| Formula | Symmetry | Functional | Remark | Result |
|---|---|---|---|---|
| B3 N4 Sc1 | C2/m | rev-vdW-DF2 | - | volume of the unit cell (32 atoms) 320.3 Å³ |
| C2 Mn5 Mo1 | Cmmm | r²SCAN | - | volume of the unit cell (16 atoms) 186.4 Å³ |
| Bi | C2/m | PBEsol | - | unit-cell volume (4 atoms) 129.2 Å³ |
| kesterite CdCu2GeSe4 | - | PET-OMat-S (machine-learned potential) | - | volume of the unit cell 383.4 Å³; number of atoms in the cell 16 |
| TlHgNbBr6 | P-31c | r2SCAN+rVV10 | - | volume of the unit cell (Z = 2) 629.5 Å³ |
| F4 I2 Mn1 Sr2 | I4/mmm | r2SCAN+rVV10 | - | conventional cell volume 415.1 Å³; number of formula units Z 2 |
| Li3 Pd4 Sb1 | I4/mmm | r2SCAN+rVV10 | - | unit cell volume (Z = 2) 227.0 Å³; volume per atom 14.19 Å³ |
| Ba1 H2 | Pnma | r²SCAN | - | unit cell volume (12 atoms) 221.1 Å³; volume per atom 18.43 Å³ |
| Au1 Cu1 La2 Sn2 Zn4 | Amm2 | PBEsol | - | unit cell volume 413.5 Å³; number of formula units Z 2; volume per atom 20.68 Å³ |
| Bi2RuFeO6 | P4/mmm | CHGNet 0.3.0 (machine-learned potential) | - | unit cell volume (10 atoms) 125.7 Å³ |
| Na2PbZn2S4 | C2/m | HSE06 | - | unit cell volume (18 atoms) 429.7 Å³ |
| Re3 S5 Ta1 Te3 | P3m1 | rev-vdW-DF2 | - | unit-cell volume (Z = 1) 242.6 Å³ |
| Mn1 Nd1 O4 | I41/amd | r2SCAN+U | - | cell volume V (24 atoms) 342.5 Å³; volume per atom 14.27 Å³ |
| Al2 Hg1 Se2 | C2/m | r²SCAN | - | cell volume (Z = 2) 280.6 Å³ |
| Te1 Y1 | P63/mmc | PBE | - | conventional cell volume 118.8 Å³; number of atoms in the cell 4 |
| Zr2GeSi | P21/m | r²SCAN | - | cell volume (8 atoms) 145.4 Å³ |
| Ni1 S3 Sr1 | P63/mmc | PET-MAD-S 1.6 (machine-learned potential) | - | unit-cell volume (10 atoms) 198.8 Å³; volume per atom 19.88 Å³ |
| KY2CCl2 | P63/mmc | r²SCAN | - | cell volume V (12 atoms) 261.5 Å³ |
| La1 Pt5 | P6/mmm | r²SCAN | - | cell volume 112.1 Å³; number of atoms in the cell 6 |
| RbLiZrF6 | Cmcm | r²SCAN | - | cell volume 556.9 Å³; number of formula units Z 4 |
| Ir4 Ni5 | I4/mmm | PET-OMat-S (machine-learned potential) | - | unit cell volume 226.0 Å³; number of atoms in the cell 18 |
| Ba3BiO | Pm-3m | r2SCAN+rVV10 | - | volume of the conventional unit cell (5 atoms) 158.5 Å³ |
| Ca1 I1 N1 Sr1 | P-3m1 | r²SCAN | - | unit cell volume 199.4 Å³; number of atoms in the cell 8; volume per atom 24.93 Å³ |
| GeCu2O4 | C2/c | PBEsol | doubtful: it relaxed to a cell whose proportions differ from the given one's by over 8% | volume of the unit cell 305.1 Å³; number of formula units Z 4; volume per atom 10.90 Å³ |
| stannite Cu2ZnSiTe4 | I-42m | HSE06 | - | cell volume V 430.7 Å³; number of atoms in the cell 16 |
| Au1 Ca1 O2 | C2/m | AM05 | - | cell volume (Z = 4) 222.8 Å³ |
| Al4 Ga1 P5 | Imm2 | r2SCAN+rVV10 | - | unit cell volume (20 atoms) 407.7 Å³; volume per atom 20.38 Å³ |
| NbWMo2 | Cmm2 | PET-MAD-S 1.6 (machine-learned potential) | - | unit cell volume (Z = 2) 130.8 Å³ |
| C5 Nb5 Sc1 | C2/m | r²SCAN | - | conventional cell volume (Z = 2) 269.7 Å³; volume per atom 12.26 Å³ |
| Sr2Nb2O7 | Cmc21 | PET-OMAD-S (machine-learned potential) | - | cell volume 603.2 Å³; number of atoms in the cell 44; volume per atom 13.71 Å³ |
| I2 K2 Li1 O1 Rb1 | I4mm | PBEsol | - | unit cell volume (14 atoms) 466.8 Å³ |
| PtPdS4 | C2/m | rev-vdW-DF2 | - | cell volume V (12 atoms) 237.0 Å³; volume per atom 19.75 Å³ |